hybrid DFT (HSE06) predicts that Co<sub>3</sub>Pt<sub>2</sub>Ni intermetallic [P3m1] has a cell volume of 79.96 Å³ and a number of atoms in the cell of 6.

MACE-MPA-0 (machine-learned potential) gives Sn<sub>2</sub>Ge<sub>3</sub>Se<sub>5</sub> [C2/m] a conventional cell volume of 491.2 Å³, a number of formula units Z of 2 and a volume per atom of 24.56 Å³.